Simulation summary

Rh4TbB4 (P4_2/nmc) | DFT (r2SCAN) | density of states at the Fermi energy: 0.48 per eV per atom
Sc5HfN5 (C2/m) | DFT (r2SCAN) | density of states at the Fermi energy: 0.28 per eV per atom
Ni9SrP5 (P6_3/mmc) | DFT (r2SCAN) | density of states at the Fermi energy: 0.54 per eV per atom
InAgBa (Pnma) | DFT (r2SCAN) | density of states at the Fermi energy: 0.31 per eV per atom
RuCr2Nb3 (P4/mmm) | DFT (r2SCAN) | density of states at the Fermi energy: 0.47 per eV per atom
MnFeZnGa (I-4m2) | DFT (r2SCAN) | density of states at the Fermi energy: 0.36 per eV per atom
Au2Ca2Sb (Immm) | r2SCAN+rVV10 | density of states at the Fermi energy: 0.41 per eV per atom
La6Ge2Si (Immm) | DFT (r2SCAN) | density of states at the Fermi energy: 0.74 per eV per atom
NiAs-type manganese antimonide | DFT (r2SCAN) | density of states at the Fermi energy: 0.41 per eV per atom
RhCu14Zn (Amm2) | DFT (r2SCAN) | density of states at the Fermi energy: 0.36 per eV per atom
ZnMgSr (P2_1/c) | DFT (r2SCAN) | density of states at the Fermi energy: 0.64 per eV per atom
Al3Zn5Ca2 (P-4m2) | DFT (r2SCAN) | density of states at the Fermi energy: 0.39 per eV per atom